Calculated properties

| Compound | Space group | Theory | Computed minimum direct energy gap [eV] | Harmonic average of the effective mass of holes over crystal directions [m0] |
|---|---|---|---|---|
| C6H6S6 | #14 | HSE06+D3 | 3.552 | 3.624 |